Computed values

1. Re(NH3)2O(OH)2·2H2O in C2: r²SCAN+rVV10 magnetic moment per formula unit 0.00 μB
2. PdIrAg6Ru in Imm2: TM (remark: another spin order may be lower) magnetic moment per formula unit 2.44 μB
3. Bi5Ru3 in R-3m: r²SCAN+rVV10 (remark: the magnetic order is undecided) magnetic moment per formula unit 0.00 μB
4. In3Co3Pt2 in P-62m: PBEsol (remark: another spin order may be lower) magnetic moment per formula unit 3.82 μB
5. xenotime holmium orthophosphate: HSE06 (remark: other calculations of this phase find no net moment) magnetic moment per formula unit 4.00 μB
6. HfRb2TeO6 in Fm-3m: r²SCAN+rVV10 magnetic moment per formula unit 0.00 μB
7. Be2Rb2O3 in P2_1/c: r²SCAN+rVV10 magnetic moment per formula unit 0.00 μB
8. Ga4Se3S in P6_3/mmc: r²SCAN+rVV10 magnetic moment per formula unit 0.00 μB
9. BaSr3(O2)4 in Cmmm: r2SCAN magnetic moment per formula unit 0.00 μB
10. Mn7P4 in P-6m2: BEEF-vdW (remark: other calculations of this phase find no net moment) magnetic moment per formula unit 15.52 μB
11. perovskite CrCaO3: PBEsol magnetic moment per formula unit 0.00 μB
12. rubidium aluminate (RbAlO2) in I-42d: r2SCAN magnetic moment per formula unit 0.00 μB
13. rhodium diselenide (RhSe2) in Fd-3m: r²SCAN+rVV10 magnetic moment per formula unit 0.00 μB
14. SrEuO2 in P4/mmm: LDA (remark: another spin order may be lower) magnetic moment per formula unit 6.94 μB
15. CuPdLaSi2 in I-4m2: r2SCAN magnetic moment per formula unit 0.00 μB
16. GdTiSiO5 in Pbam: r²SCAN+U (remark: the magnetic order is undecided) magnetic moment per formula unit 6.0 μB